DFT results

crystal  symmetry  theory  average volume per atom [Å³/atom]
vanadium manganese phosphide VMnP  Pnma  DFT-r2SCAN  12